crystal; symmetry; theory; field gradient Vzz (As) [×10²¹ V/m²]; field gradient's asymmetry (As); quadrupole coupling size (As) [MHz]; highest NQR line (As) [MHz]
Na3LaMn3O3(AsO4)3; P63/m; r²SCAN+U; -7.17; 0.21; 53.9; 27.1